{"compound": "ilmenite-type MnNiO₃", "space_group": "No. 148", "method": "r²SCAN+U", "gravimetric heat capacity (T = 300 K) [J/g·K]": 0.562}